Computed values

## SrSeO3 [P21/m]
r2SCAN results
remark: without LO-TO splitting
highest Γ-point phonon frequency: 808 cm⁻¹